Computed values

* triclinic C₉H₈N₂O (No. 2): r2SCAN+rVV10 mean Bader charge (C) 0.31 e, mean Bader charge (H) 0.13 e, mean Bader charge (O) -1.21 e, mean Bader charge (N) -1.29 e